Calculated properties

formula; space group; theory; Eg of the adopted band structure in HSE06 with spin-orbit interaction [eV]
LiGaSi; F-43m; r²SCAN's bands fitted to HSE06's (with spin-orbit coupling); 0.54